Calculations on InB₄O₇ (Pmn2₁) (absolute temperature 600 K) with r2SCAN yield a κ_lat (a axis) of 2.9 W/mK, a LTC along the b-axis of 4.9 W/mK and a c-axis phonon thermal conductivity k_ph of 4.6 W/mK.
Calculations on KCr3S5 (C2/m) (at 300 K) with r2SCAN yield a lattice heat conductivity of 5.9 W/mK, a κ_L (isotopically pure) of 6.0 W/mK, a lattice thermal conductivity including grain-boundary scattering (100 nm grains) of 4.2 W/mK, a phonon thermal diffusivity of 3.1 mm²/s, a C_V of 1.92 MJ/(m³ K) and an anharmonic linewidth/frequency (heat-capacity-weighted, %) of 0.84.
Calculations on MgCuO₂ (Cmme) (absolute temperature 300 K) with r2SCAN yield a lattice heat conductivity of 19 W/mK, a κ_L (isotopically pure) of 20 W/mK, a lattice thermal conductivity including grain-boundary scattering (100 nm grains) of 11 W/mK, a phonon thermal diffusivity of 5.5 mm²/s, a C_V of 3.48 MJ/(m³ K) and an anharmonic linewidth/frequency (heat-capacity-weighted, %) of 1.4.
With r2SCAN, we obtain for BiCuNiS3 (P212121) (at 300 K) a lattice heat conductivity of 2.3 W/mK, a κ_L (isotopically pure) of 2.4 W/mK, a lattice thermal conductivity including grain-boundary scattering (100 nm grains) of 1.3 W/mK, a phonon thermal diffusivity of 1.2 mm²/s, a C_V of 1.97 MJ/(m³ K) and an anharmonic linewidth/frequency (heat-capacity-weighted, %) of 1.9.
With r2SCAN, we obtain for ScAlTeO6 (P-31c) (at 600 K) a lattice heat conductivity of 6.1 W/mK, a κ_L (isotopically pure) of 6.2 W/mK, a lattice thermal conductivity including grain-boundary scattering (100 nm grains) of 4.7 W/mK, a phonon thermal diffusivity of 1.8 mm²/s, a C_V of 3.46 MJ/(m³ K) and an anharmonic linewidth/frequency (heat-capacity-weighted, %) of 2.0.
Calculations on SbO₂F (Cc) (absolute temperature 600 K) with r2SCAN yield a lattice heat conductivity of 6.1 W/mK, a κ_L (isotopically pure) of 6.1 W/mK, a lattice thermal conductivity including grain-boundary scattering (100 nm grains) of 4.8 W/mK, a phonon thermal diffusivity of 2.0 mm²/s, a C_V of 3.04 MJ/(m³ K) and an anharmonic linewidth/frequency (heat-capacity-weighted, %) of 4.3.
Calculations on WZrSrO₆ (P3̄1c) (absolute temperature 300 K) with r2SCAN yield a lattice heat conductivity of 3.3 W/mK, a κ_L (isotopically pure) of 3.3 W/mK, a lattice thermal conductivity including grain-boundary scattering (100 nm grains) of 2.6 W/mK, a phonon thermal diffusivity of 1.5 mm²/s, a C_V of 2.16 MJ/(m³ K) and an anharmonic linewidth/frequency (heat-capacity-weighted, %) of 3.0.
With r2SCAN+rVV10, we obtain for Ni2PtS6 (C2/m) (at 300 K) a κ_lat (a axis) of 4.8 W/mK, a LTC along the b-axis of 92 W/mK and a c-axis phonon thermal conductivity k_ph of 38 W/mK.
With r2SCAN+rVV10, we obtain for bismuth tellurium chloride (P6₃mc) (absolute temperature 300 K) a κ_lat (a axis) of 3.3 W/mK, a LTC along the b-axis of 3.3 W/mK and a c-axis phonon thermal conductivity k_ph of 0.81 W/mK.
Calculations on AlScCaSiO₆ (C2) (absolute temperature 600 K) with r2SCAN yield a lattice heat conductivity of 3.4 W/mK, a κ_L (isotopically pure) of 3.4 W/mK, a lattice thermal conductivity including grain-boundary scattering (100 nm grains) of 3.0 W/mK, a phonon thermal diffusivity of 1.1 mm²/s, a C_V of 3.15 MJ/(m³ K) and an anharmonic linewidth/frequency (heat-capacity-weighted, %) of 3.2.
With r2SCAN, we obtain for GaInMgS₄ (I4̄) (absolute temperature 600 K) a κ_lat (a axis) of 3.5 W/mK, a LTC along the b-axis of 3.5 W/mK and a c-axis phonon thermal conductivity k_ph of 4.1 W/mK.
With r2SCAN, we obtain for Eu2GeOsO8 (C2) (at 600 K) a κ_lat (a axis) of 2.2 W/mK, a LTC along the b-axis of 1.7 W/mK and a c-axis phonon thermal conductivity k_ph of 2.3 W/mK.
With r2SCAN, we obtain for Al₄CaBaO₈ (Imm2) (absolute temperature 300 K) a lattice heat conductivity of 4.3 W/mK, a κ_L (isotopically pure) of 4.3 W/mK, a lattice thermal conductivity including grain-boundary scattering (100 nm grains) of 3.3 W/mK, a phonon thermal diffusivity of 2.0 mm²/s, a C_V of 2.19 MJ/(m³ K) and an anharmonic linewidth/frequency (heat-capacity-weighted, %) of 1.6.
Calculations on magnesium chromate(VI) (Cmcm) (absolute temperature 600 K) with r2SCAN yield a lattice heat conductivity of 4.5 W/mK, a κ_L (isotopically pure) of 4.6 W/mK, a lattice thermal conductivity including grain-boundary scattering (100 nm grains) of 3.9 W/mK, a phonon thermal diffusivity of 1.5 mm²/s, a C_V of 3.06 MJ/(m³ K) and an anharmonic linewidth/frequency (heat-capacity-weighted, %) of 3.5.
With r2SCAN, we obtain for ω-zirconium (P6/mmm) (absolute temperature 600 K) (remark: metallic, and in good metals electrons carry most of the heat; by r2SCAN, their part is 18 W/(m K) at 300 K; the lattice part leaves out scattering by electrons, so may be too high) a lattice heat conductivity of 5.6 W/mK, a κ_L (isotopically pure) of 5.8 W/mK, a lattice thermal conductivity including grain-boundary scattering (100 nm grains) of 4.6 W/mK, a phonon thermal diffusivity of 3.2 mm²/s, a C_V of 1.77 MJ/(m³ K) and an anharmonic linewidth/frequency (heat-capacity-weighted, %) of 2.7.
Calculations on Sr3PbNiO6 (R-3c) (at 600 K) with r2SCAN+U yield a lattice heat conductivity of 2.3 W/mK, a κ_L (isotopically pure) of 2.3 W/mK, a lattice thermal conductivity including grain-boundary scattering (100 nm grains) of 2.0 W/mK, a phonon thermal diffusivity of 0.83 mm²/s, a C_V of 2.82 MJ/(m³ K) and an anharmonic linewidth/frequency (heat-capacity-weighted, %) of 5.4.
Calculations on copper aluminium ditelluride (I4̄2d) (absolute temperature 600 K) with r2SCAN+rVV10 yield a κ_lat (a axis) of 4.7 W/mK, a LTC along the b-axis of 4.7 W/mK and a c-axis phonon thermal conductivity k_ph of 4.7 W/mK.
Calculations on CuCe₃GeS₇ (P6₃) (absolute temperature 300 K) with r2SCAN yield a lattice heat conductivity of 2.3 W/mK, a κ_L (isotopically pure) of 2.3 W/mK, a lattice thermal conductivity including grain-boundary scattering (100 nm grains) of 1.4 W/mK, a phonon thermal diffusivity of 1.3 mm²/s, a C_V of 1.70 MJ/(m³ K) and an anharmonic linewidth/frequency (heat-capacity-weighted, %) of 1.7.
Calculations on delafossite copper scandium oxide (R3̄m) (absolute temperature 300 K) with r2SCAN yield a κ_lat (a axis) of 20 W/mK, a LTC along the b-axis of 20 W/mK and a c-axis phonon thermal conductivity k_ph of 30 W/mK.
Calculations on MgNi4O8 (R-3m) (at 300 K) with r2SCAN+U yield a lattice heat conductivity of 31 W/mK, a κ_L (isotopically pure) of 32 W/mK, a lattice thermal conductivity including grain-boundary scattering (100 nm grains) of 15 W/mK, a phonon thermal diffusivity of 11 mm²/s, a C_V of 2.76 MJ/(m³ K) and an anharmonic linewidth/frequency (heat-capacity-weighted, %) of 0.58.
With r2SCAN, we obtain for Ti₂Mn₂CoS₈ (C2/m) (absolute temperature 600 K) (remark: metallic, and in good metals electrons carry most of the heat; the lattice part leaves out scattering by electrons, so may be too high) a κ_lat (a axis) of 0.99 W/mK, a LTC along the b-axis of 2.1 W/mK and a c-axis phonon thermal conductivity k_ph of 1.2 W/mK.
With r2SCAN, we obtain for CuGaCr4S8 (F-43m) (at 300 K) a lattice heat conductivity of 17 W/mK, a κ_L (isotopically pure) of 17 W/mK, a lattice thermal conductivity including grain-boundary scattering (100 nm grains) of 6.3 W/mK, a phonon thermal diffusivity of 8.0 mm²/s, a C_V of 2.07 MJ/(m³ K) and an anharmonic linewidth/frequency (heat-capacity-weighted, %) of 0.72.
With r2SCAN+rVV10, we obtain for AlGaSb₂ (R3m) (absolute temperature 300 K) a lattice heat conductivity of 40 W/mK, a κ_L (isotopically pure) of 41 W/mK, a lattice thermal conductivity including grain-boundary scattering (100 nm grains) of 11 W/mK, a phonon thermal diffusivity of 30 mm²/s, a C_V of 1.34 MJ/(m³ K) and an anharmonic linewidth/frequency (heat-capacity-weighted, %) of 0.39.
With r2SCAN+rVV10, we obtain for Cd₂SrAs₂ (P3̄m1) (absolute temperature 300 K) a κ_lat (a axis) of 3.5 W/mK, a LTC along the b-axis of 3.5 W/mK and a c-axis phonon thermal conductivity k_ph of 2.7 W/mK.